Computed values

With r²SCAN, we obtain for tetragonal Sc4PbCBi (I4mm) a logarithmic moment ω_log of the Eliashberg spectral function at the r2SCAN level of 24.1 meV and a r2SCAN product λ⟨ω²⟩ of EPC constant and mean square phonon frequency of 257 meV².